Simulation summary

hexagonal yttrium oxide [P-3m1], temperature: 300 | r2SCAN | τ_4ph⁻¹/τ_tot⁻¹ for heat-carrying modes (r2SCAN-BTE, T = 300 K): 11 % | phonon mean free path at 50% cumulative lattice thermal conductivity at 300 K (BTE, r2SCAN): 12.1 nm
K3Na3As2 [P21/m], temperature: 300 | r2SCAN+rVV10 | τ_4ph⁻¹/τ_tot⁻¹ for heat-carrying modes (r2SCAN-BTE, T = 300 K): 14 % | phonon mean free path at 50% cumulative lattice thermal conductivity at 300 K (BTE, r2SCAN): 9.2 nm